DFT results

MgCd (space group Pm-3m); r2SCAN, for the best-conducting or the mean polarisation; lowest plasmon energy for the most conductive or the average polarisation 9.04 eV
FrLi3S2 (space group P-3m1), +1% biaxial strain in the (10-10) plane; DD-PBE0; calculated E_g^dir 5.128 eV
trigonal Sn2TeS6 (space group P-31m, #162); HSE06+SOC; relaxation-time-normalized electrical conductivity of the undoped crystal parallel to the a axis at 900 K 0.0034 ×10¹⁸ per Ω m s; conductivity-to-relaxation-time ratio (undoped, c direction, 900 K) 0.0017 ×10¹⁸ per Ω m s
trigonal zinc sulfide (space group P3m1, #156); HSE06+SOC; electron effective mass 0.22 m0 [observed: ZnS (hexagonal (C6v)): electron mass 0.28 m_e (single crystal)]
tetragonal AuPtMg2Ba(100) (space group I4mm, #107), 6.6 Å thin film; DFT-PBEsol; surface energy per unit area 0.9 J/m²
film of monoclinic ScNbO4 (110) on monoclinic ZnWO4 (110), fit 4; r2SCAN+rVV10; work of separation W_sep 2.60 J/m²; shortest film–substrate distance 1.93 Å; interfacial dipole energy -1.23 eV
triclinic Fe2BaCsBr8 (space group P1, #1); r2SCAN+U+rVV10; electron effective mass 42.00 m0
CeGdAl2O6 (space group Imm2); r2SCAN+U; calculated VBM–CBM gap 1.7 eV